DFT results

Crystal	Symmetry	System	Theory	Remark	Result
Sc4Zn3Sn	R-3m	-	r²SCAN	-	elastic shear modulus 42.4 GPa; Young's modulus 108 GPa; Poisson ratio (ν) 0.27; volumetric mass density 5.28 g/cm³; bulk modulus B 79.5 GPa; Ranganathan–Ostoja-Starzewski anisotropy index 2.5
Y4RhGa3	Pmm2	-	r²SCAN	-	Rh-site Vzz -4.21 ×10²¹ V/m²; asymmetry parameter η of the Rh EFG tensor 0.53
LaRh3Cu2	P6/mmm	-	r²SCAN	-	bare conduction-electron plasma energy Ep 3.30 eV; lowest-energy plasmon 9.36 eV; plasmonic quality factor −ε1/ε2 at 633 nm 0.44; percentage of solar radiation absorbed by an opaque slab 34 %; VLT (10 nm film) 21 %; hyperbolic bandwidth 0.00 eV
Sc5Hf3N8	R-3m	-	r²SCAN	-	imaginary part of the interband dielectric function at 3 eV 1.9; imaginary part of the interband dielectric function at 5 eV 5.4
Sr2Ag3Zn4Ga	P-4m2	-	r²SCAN	-	CIELAB lightness L* 91; redness (a*) -3; CIE 1976 b* coordinate 4; CIELAB chroma 5
Nb3Cu	Cmmm	-	r²SCAN	-	transverse wave speed cT in a polycrystalline solid 2.355 km/s; θD^el 310.7 K
B2TeO5	C2/c	-	r²SCAN+rVV10	-	formation energy relative to the convex hull 90 meV atom⁻¹; cohesive energy of the solid 5.62 eV per atom; volumetric mass density 3.65 g/cm³; E_form (SOC) -1.938 eV per atom
CsAlF4 (caesium tetrafluoroaluminate)	P-62m	at 300 K	r²SCAN	-	50% thermal conductivity accumulation frequency 151 1/cm; 90% thermal conductivity accumulation frequency 415 1/cm
LuY7O12	I2_12_12_1	hole transport	r²SCAN with spin–orbit coupling	The holes are so heavy that they may hop rather than move in bands, which the calculation assumes	Seebeck coefficient (1e+18 cm⁻³ doping, 900 K) 808 μV/K; Seebeck coefficient (1e+19 cm⁻³ doping, 900 K) 609 μV/K; Seebeck coefficient (1e+20 cm⁻³ doping, 900 K) 411 μV/K; Seebeck coefficient (1e+21 cm⁻³ doping, 900 K) 216 μV/K
Ti2Rh5Ir	Pbam	-	r²SCAN	-	plasma frequency 5.03 eV; vF,rms 4.20 ×10⁵ m/s; λ × ρ0 8.97 ×10⁻¹⁶ Ω m²; lowest free-carrier plasma energy 4.84 eV; ħω_p (max) 5.36 eV; resistivity–mean free path product along the best axis 8.09 ×10⁻¹⁶ Ω m²
AcNiSn	Pnma	-	r²SCAN	-	atomic volume 24 Å^3/atom
T2-phase Ta5GeB2	-	-	r²SCAN	-	5d-projected electron count per Ta site in the occupied bands 4.0; occupied Ta 5d band centre relative to EF -2.40 eV; 4s-projected electron count per Ge site in the occupied bands 1.2; occupied Ge 4s band centre relative to EF -9.84 eV; 4p-projected electron count per Ge site in the occupied bands 3.0; occupied Ge 4p band centre relative to EF -3.80 eV
ThCoGa	P-62m	-	r²SCAN	-	electron-phonon coupling strength 0.48; partial λ of the lowest three phonon branches relative to λ_tot 18 %; superconducting critical temperature Tc 0.76 K; superconducting critical temperature Tc (anisotropic calculation) 0.78 K; McMillan Tc 0.86 K; superconducting transition temperature from the Allen–Dynes formula 0.87 K
Hf3NbAl2C2	P3m1	-	r²SCAN	-	average interband ε₂ between 800 and 2500 nm 27
akimotoite (magnesium metasilicate)	-	Va_Mg	r²SCAN with HSE06 band edges	-	zero-phonon line (ZPL) for electron capture at q = -1 5.58 eV; relaxation energy for electron capture in charge state -1 1.55 eV; avg. phonon energy (e⁻ capture at q = -1) 84 meV; Huang–Rhys factor S (lower bound, electron capture, q = -1) 18.4; classical electron capture barrier for charge state -1 2.61 eV; Eem (radiative e⁻ capture, initial charge -1) 4.03 eV
BaMn2Ti2O7	Imm2	-	r²SCAN+U	-	effective mass of electrons along the crystallographic a axis 1.1 m₀; electron effective mass me* along the b direction 5.1 m₀; electron effective mass me* along the c direction 15 m₀